DFT results

La2Y3Mg2 (Cmmm) by r2SCAN → formation energy relative to the convex hull 64 meV atom⁻¹, cohesive energy of the solid 3.39 eV/atom, N(E$_{F}$) 0.95 per eV per atom, bare linear specific-heat coefficient γ$_{b}$ 15.68 mJ/(mol K²), crystal density 4.45 g/cm³
Sc$_{3}$PdAg$_{3}$O$_{8}$ (No. 12) by r2SCAN → phonon entropy S$_{ph}$(50 K) 40 J/(mol K), phonon entropy S$_{ph}$(100 K) 105 J/(mol K), phonon entropy S$_{ph}$(200 K) 230 J/(mol K), phonon entropy S$_{ph}$(298 K) 336 J/(mol K), phonon entropy S$_{ph}$(600 K) 566 J/(mol K), phonon entropy S$_{ph}$(1000 K) 748 J/(mol K)
Al$_{2}$AgCo$_{2}$ (No. 12) by PBEsol+DMFT → coefficient of the T-linear term in the electronic heat capacity 39.230 mJ/(mol K²)
MnLiAs (No. 129) by r2SCAN → phonon entropy S$_{ph}$(50 K) 6.6 J/(mol K), phonon entropy S$_{ph}$(100 K) 24.9 J/(mol K), phonon entropy S$_{ph}$(200 K) 60.3 J/(mol K), phonon entropy S$_{ph}$(298 K) 86.1 J/(mol K), phonon entropy S$_{ph}$(600 K) 135.9 J/(mol K), phonon entropy S$_{ph}$(1000 K) 173.4 J/(mol K)
Sr2In5Al3 (P-4m2) by r2SCAN → formation energy relative to the convex hull 46 meV atom⁻¹, cohesive energy of the solid 2.97 eV/atom, N(E$_{F}$) 0.21 per eV per atom, bare linear specific-heat coefficient γ$_{b}$ 4.9 mJ/(mol K²), crystal density 5.23 g/cm³
CuPd$_{14}$Cr (No. 123) by r2SCAN → formation energy relative to the convex hull 5 meV atom⁻¹, cohesive energy of the solid 4.10 eV/atom, N(E$_{F}$) 1.34 per eV per atom, bare linear specific-heat coefficient γ$_{b}$ 50.7 mJ/(mol K²), crystal density 11.35 g/cm³
GaBa (No. 62) by r2SCAN → formation energy relative to the convex hull 33 meV atom⁻¹, cohesive energy of the solid 2.89 eV/atom, N(E$_{F}$) 0.42 per eV per atom, bare linear specific-heat coefficient γ$_{b}$ 1.98 mJ/(mol K²), crystal density 4.90 g/cm³
Ga$_{2}$RhMg$_{8}$ (No. 12) by r2SCAN → formation energy relative to the convex hull 38 meV atom⁻¹, cohesive energy of the solid 2.46 eV/atom, N(E$_{F}$) 0.30 per eV per atom, bare linear specific-heat coefficient γ$_{b}$ 7.7 mJ/(mol K²), crystal density 3.40 g/cm³
4H-SiC by r2SCAN → wavenumber of the lowest-lying optical phonon at the Brillouin zone centre (negative if imaginary) 200.3 cm⁻¹, average linear CTE at 300 K 2.297 ppm/K, linear thermal expansion coefficient perpendicular to the c axis at 300 K 2.250 ppm/K, c-axis coefficient of thermal expansion (CTE) at 300 K 2.391 ppm/K, thermodynamic Grüneisen parameter γ$_{th}$ at 300 K 0.733, C$_{p}$(300 K) 26.66 J/(mol K); vs expt.: linear thermal expansion coefficient 4 10⁻⁶/K (4H), linear thermal expansion coefficient 4.2 10⁻⁶/K (4H, in the basal plane), linear thermal expansion coefficient 4.68 10⁻⁶/K (4H, along c), heat capacity 27.6 J/(mol K) (4H, 298 K); SiC (phase not stated): Grüneisen parameter 0.76 (high-temperature value, thermal expansion)
Ga$_{3}$PdSc$_{6}$ (No. 11) by r2SCAN → formation energy relative to the convex hull 101 meV atom⁻¹, cohesive energy of the solid 4.25 eV/atom, N(E$_{F}$) 0.76 per eV per atom, bare linear specific-heat coefficient γ$_{b}$ 17.9 mJ/(mol K²), crystal density 4.95 g/cm³
LaCa$_{6}$Sr (No. 12) by r2SCAN → formation energy relative to the convex hull 45 meV atom⁻¹, cohesive energy of the solid 2.24 eV/atom, N(E$_{F}$) 0.90 per eV per atom, bare linear specific-heat coefficient γ$_{b}$ 16.96 mJ/(mol K²), crystal density 2.17 g/cm³
K<sub>3</sub>ZnNp<sub>2</sub>O<sub>9</sub> (potassium zinc neptunium oxide) (P-3m1) by r2SCAN → formation energy relative to the convex hull 77 meV atom⁻¹, cohesive energy of the solid 5.03 eV/atom, N(E$_{F}$) 0.74 per eV per atom, bare linear specific-heat coefficient γ$_{b}$ 26.4 mJ/(mol K²), crystal density 6.23 g/cm³, formation enthalpy with spin-orbit coupling -2.519 eV/atom
Au$_{2}$KO$_{4}$ (No. 88) by r2SCAN → formation energy relative to the convex hull 0.0 meV atom⁻¹, cohesive energy of the solid 3.30 eV/atom, N(E$_{F}$) 0.32 per eV per atom, bare linear specific-heat coefficient γ$_{b}$ 5.32 mJ/(mol K²), crystal density 7.68 g/cm³, formation enthalpy with spin-orbit coupling -0.612 eV/atom
Co3Al2 (P4/mmm), +0.5% biaxial strain in the (001) plane by PBEsol+DMFT → coefficient of the T-linear term in the electronic heat capacity 35.565 mJ/(mol K²)
PbSe$_{2}$ (No. 227) by r2SCAN, harmonic, at constant volume → constant-volume heat capacity at 298 K (r2SCAN, harmonic approximation) 72.9 J/(mol K)
Mo2C (Pbcn) by r2SCAN → heat capacity C$_{p}$ at 300 K 60.6 J/(mol K), heat capacity per unit mass at 300 K 0.297 J/g·K, electronic specific heat C$_{el}$ 1.2 J/(mol K); vs expt.: Mo2C (phase not stated): heat capacity 14.55 cal/(mol K) (293 K)
Zn$_{5}$PtLa$_{6}$ (No. 65) by r2SCAN → formation energy relative to the convex hull 26 meV atom⁻¹, cohesive energy of the solid 3.52 eV/atom, N(E$_{F}$) 0.76 per eV per atom, bare linear specific-heat coefficient γ$_{b}$ 21.4 mJ/(mol K²), crystal density 7.19 g/cm³, formation enthalpy with spin-orbit coupling -0.466 eV/atom
Sc2Ni7 (P63/mmc) by r2SCAN → formation energy relative to the convex hull 3 meV atom⁻¹, cohesive energy of the solid 4.87 eV/atom, N(E$_{F}$) 0.79 per eV per atom, bare linear specific-heat coefficient γ$_{b}$ 16.74 mJ/(mol K²), crystal density 7.24 g/cm³
wurtzite BeSe (No. 186) by r2SCAN → phonon entropy S$_{ph}$(50 K) 2.8 J/(mol K), phonon entropy S$_{ph}$(100 K) 11.4 J/(mol K), phonon entropy S$_{ph}$(200 K) 28.6 J/(mol K), phonon entropy S$_{ph}$(298 K) 42.8 J/(mol K), phonon entropy S$_{ph}$(600 K) 73.4 J/(mol K), phonon entropy S$_{ph}$(1000 K) 98.0 J/(mol K)
ZrCo2P2, (100) film, about 7 Å thick (on the ordered crystal's own axes) by PBEsol+DMFT → coefficient of the T-linear term in the electronic heat capacity 10.725 mJ/(mol K²)
NiPd$_{2}$Te$_{6}$ (No. 162) by PBEsol+DMFT → coefficient of the T-linear term in the electronic heat capacity 9.036 mJ/(mol K²)
SnTiS$_{4}$ (No. 12) by r2SCAN+rVV10 → formation energy relative to the convex hull 74 meV atom⁻¹, cohesive energy of the solid 4.39 eV/atom, N(E$_{F}$) 0.04 per eV per atom, bare linear specific-heat coefficient γ$_{b}$ 0.60 mJ/(mol K²), crystal density 3.79 g/cm³, formation enthalpy with spin-orbit coupling -0.942 eV/atom
RuGa$_{5}$O$_{4}$ (No. 12) by PET-MAD, harmonic, at constant volume, on a structure that the potential relaxed and DFT didn't → lattice specific heat C$_{v}$ at 298 K (harmonic phonons, ML potential) 202 J/(mol K)
FeCaLi$_{3}$N$_{3}$ (No. 148) by r2SCAN → formation energy relative to the convex hull 0.0 meV atom⁻¹, cohesive energy of the solid 3.88 eV/atom, N(E$_{F}$) 0.21 per eV per atom, bare linear specific-heat coefficient γ$_{b}$ 3.92 mJ/(mol K²), crystal density 3.04 g/cm³